Simulation summary

Within RPBE, Ni3O2F4 (Pmn2_1) (remark: not the ground state) is found to have a net magnetic moment of 4.24 μB per formula unit.
Within r2SCAN, InZr2SiN5 (Cm) is found to have a total magnetic moment of 0.00 μB per formula unit.
Au4KCs3 (Pm-3m) was studied in PBE, where its total spin moment per formula unit equals 0.00 μB.
UPdCsS3 (Cmcm) was studied in r2SCAN+rVV10, where its M_tot equals 0.00 μB per formula unit.
In4S3 (Cmc2_1) was studied in r2SCANh, where its total magnetization per formula unit equals 0.00 μB.
Within r2SCAN+rVV10, Al2Sr5Sb6 (Pbam) is found to have a total spin moment of 0.00 μB/formula unit.
Within r2SCAN, PtRe2W6C7 (P-6m2) is found to have a magnetic moment per formula unit of 0.00 μB.
AgHg2Xe2I5 (Cm) was studied in r2SCAN+D4, where its magnetic moment equals 0.00 μB/formula unit.
Mn7H4P6O24 (P-1) was studied in r2SCAN+U, where its M_tot equals 5.00 μB per formula unit.
Within r2SCAN+rVV10, Pd29Se4 (P4mm) (remark: the magnetic order is undecided) is found to have a total magnetization per formula unit of 7.28 μB.
Mn4TaHf (F-43m) was studied in r2SCAN, where its M_tot equals 0.00 μB per formula unit.
Sn3Zn3As2P4 (Cm) was studied in r2SCAN, where its net magnetic moment equals 0.00 μB/formula unit.
Within HSE06+D3, Bi3SbTe6 (P2_1/m) is found to have a total spin moment of 0.00 μB per formula unit.
cubic Laves phase Al2Eu was studied in r2SCAN, where its net magnetic moment equals 0.00 μB/formula unit.
VBa2O4 (Fmmm) was studied in v2-sregTM (remark: doubtful: the result may owe much to the strain of another method's geometry; another spin order may be lower), where its total spin moment per formula unit equals 1.00 μB.
NaIn4SnSb3 (P-43m) was studied in r2SCAN+rVV10, where its net moment equals 0.00 μB/formula unit.
Within r2SCANh, Hf7ZrC16N32 (C2) is found to have a net moment per formula unit of 0.00 μB.
CoPt2Cu (P4/mmm) was studied in r2SCAN (remark: other calculations of this phase find no net moment), where its net magnetic moment equals 2.69 μB/formula unit.
Within PBEsol, SbCr2AlO6 (R3) (remark: another spin order may be lower) is found to have a net magnetic moment of 6.0 μB per formula unit.
BiRuSc2O6 (R3) was studied in AM05 (remark: another spin order may be lower), where its magnetic moment per formula unit equals 1.0 μB.
Sb2Se2S (R-3m) was studied in r2SCAN+D4, where its magnetic moment equals 0.00 μB per formula unit.
Within PBEsol, Al2VCr2N5 (R3m) (remark: doubtful; another spin order may be lower) is found to have a total magnetic moment of 3.98 μB/formula unit.
Within SCAN+rVV10, Au2V (I4/mmm) (remark: not the ground state) is found to have a total spin moment of 2.13 μB/formula unit.
Within HSE06, MgGeTeO6 (P-31c) is found to have a magnetic moment per formula unit of 0.00 μB.
CuB2O4 (I-42d) was studied in PBE0, where its total magnetic moment per formula unit equals 0.67 μB.
Within r2SCANh, ScNaS2 (R-3m) is found to have a magnetic moment of 0.00 μB/formula unit.
AlInSb2 (I-42d) was studied in HSEsol, where its total spin moment per formula unit equals 0.00 μB.
Fe4F13 (C2/m) was studied in r2SCAN+U, where its net magnetic moment equals 1.00 μB per formula unit.
Within PBEsol, PdCo3 (R-3m) is found to have a net magnetic moment of 5.45 μB/formula unit.
Within r2SCAN+rVV10, Eu(H2PO4)2·H2O (P-1) is found to have a total magnetization per formula unit of 7.00 μB.
AgI4 (P1) was studied in r2SCAN+rVV10, where its total magnetic moment per formula unit equals 0.00 μB.
AuCs2I5 (I4mm) was studied in r2SCAN+rVV10, where its magnetic moment per formula unit equals 0.00 μB.